First-principles data

GGA-PBEsol gives Ir2Ni4In2BC [I4/mmm] a unit cell volume of 247.3 Å³, a number of formula units Z of 2 and a volume per atom of 12.36 Å³.

r2SCAN+rVV10 gives TiWSe4 [P-6m2] a unit cell volume (6 atoms) of 128.4 Å³.

r2SCAN meta-GGA gives Sr3Pd2Ga4 [C2/m] a unit cell volume of 446.9 Å³ and a number of formula units Z of 2.

MACE-MPA-0 (machine-learned potential) gives VCoPd3Ni3 [P-4m2] a unit cell volume (Z = 1) of 103.8 Å³.

GGA-PBEsol predicts that ScNbIn [I4mm] has a unit cell volume (6 atoms) of 121.2 Å³.

PET-OMAD-S (machine-learned potential) gives Cs3KPd2Cl8 [Fmmm] a unit cell volume of 1913 Å³, a number of formula units Z of 4 and a volume per atom of 34.16 Å³.

GGA-PBE predicts that bcc In has a unit cell volume (2 atoms) of 54.65 Å³.

MACE-MPA-0 (machine-learned potential) gives La2Nb2O7 [C2/m] a unit cell volume (Z = 2) of 400.6 Å³ and a volume per atom of 18.21 Å³.

rev-vdW-DF2 predicts that ZrHfSe2Te2 [P2/m] has a unit cell volume of 170.6 Å³ and a number of formula units Z of 1.

r2SCAN+rVV10 gives Lu3RhS6 [Fdd2] a unit cell volume (80 atoms) of 1754 Å³.

r2SCAN+U+rVV10 predicts that CaLaMnO4 [Aem2] has a unit cell volume of 360.1 Å³ and a number of atoms in the cell of 28.

r2SCAN meta-GGA gives AlSi2As [P3m1] a unit cell volume of 516.0 Å³ and a number of atoms in the cell of 24.

GFN1-xTB (tight binding) gives Ga6PN5 [P31m] a unit cell volume of 173.1 Å³ and a number of formula units Z of 1.

MACE-MPA-0 (machine-learned potential) predicts that Sn3PtNi12 [P4/mmm] has a unit cell volume (16 atoms) of 203.7 Å³ and a volume per atom of 12.73 Å³.

GGA-PBEsol gives Rb2AsI5 [I4mm] a unit cell volume of 709.9 Å³, a number of formula units Z of 2 and a volume per atom of 44.37 Å³.

r2SCAN meta-GGA gives ZrRh5 [Cmmm] a unit cell volume (12 atoms) of 177.6 Å³.